First-principles data

Q: What does PET-MAD-S 1.6 (machine-learned potential) give for Sn3SiGe4 (space group P3m1)?
A: The cell volume (8 atoms) is 217.5 Å³ and the volume per atom is 27.19 Å³.

Task: estimate the r2SCAN+rVV10 result for Ca(OH)2·H2O (space group C2/m).
Answer: cell volume (Z = 4) 300.5 Å³

Q: What does DFT-r2SCAN give for pyrite-type SiN2?
A: The cell volume is 87.48 Å³ and the number of formula units Z is 4.

Q: What does DFT-HSE06 give for Cr2C (space group I4/mcm)?
A: The cell volume is 103.9 Å³, the number of atoms in the cell is 12 and the volume per atom is 8.659 Å³.

Q: What does DFT-PBEsol give for In3GaS3Se3 (space group R3)?
A: The cell volume (hexagonal axes, 30 atoms) is 679.1 Å³.

Q: What does DFT-r2SCAN give for HfTaGe (space group P4/nmm)?
A: The cell volume is 109.4 Å³, the number of atoms in the cell is 6 and the volume per atom is 18.24 Å³.

Q: What does DFT (LDA) give for CdInGaSe2Te2 (space group C2)?
A: The cell volume (Z = 2) is 405.3 Å³ and the volume per atom is 28.95 Å³.

Q: What does PET-OMat-S (machine-learned potential) give for PtCuAl (space group F-43m)?
A: The cell volume is 190.5 Å³ and the number of atoms in the cell is 12.